DFT results

When Cu15 K13 Te14 [P1] is calculated with HSE06+D3, the calculated band gap is 1.82 eV.
When Ag4 Mg3 Sc1 [P4/mmm] is calculated with r2SCAN meta-GGA, the calculated band gap is 0.00 eV.
We ran DFT (PBEsol) on NiPt3Si4Ge4 [P4/mmm] and found that its calculated band gap is 0.00 eV.
When Br1 Cl6 Rb2 U1 [P1] is calculated with HSE06 hybrid DFT, the calculated band gap is 1.67 eV.
We ran vdW-DF-cx on Hf3 Se8 Sn1 [P$\bar{3}$m1] and found that its calculated band gap is 0.00 eV.
We ran r2SCAN meta-GGA on titanium dioxide (TiO$_2$) [P4$_2$/mnm] (on the lattice of NbO2) and found that its calculated band gap is 2.41 eV. As measured, unstrained TiO2 (rutile, P42/mnm) has a band gap of 2.9 eV (indirect).
When Dy1 K2 O8 Rb1 V2 [P$\bar{3}$m1] is calculated with HSE06 hybrid DFT (remark: 4f levels left out), the calculated band gap is 4.98 eV.
We ran DFT-LDA on a (001) film of NiAu (about 14 Å thick, with Ag for the outermost Au) and found that its calculated band gap is 0.00 eV.
When Ba1 Ca1 Pd1 Zn1 [R3m] is calculated with r2SCAN+rVV10, the calculated band gap is 0.00 eV.
When Ba1 Cu1 In1 Se3 [Cmcm] is calculated with HSE06 hybrid DFT, the calculated band gap is 0.85 eV.
When Cu1 O3 Y1 [P6$_3$cm] is calculated with HSE06 hybrid DFT, the calculated band gap is 0.00 eV.
We ran HSE06 hybrid DFT on In3 S1 [R$\bar{3}$m] and found that its calculated band gap is 0.00 eV.